r2SCAN+rVV10 predicts that LiTlBr4 in I-4, no. 82 has a Vzz at the Br nucleus of 43.5 ×10²¹ V/m², an electric field gradient asymmetry η at the bromine nucleus of 0.24, an abs(CQ) for Br of 325 MHz and a highest Br NQR frequency of 164 MHz.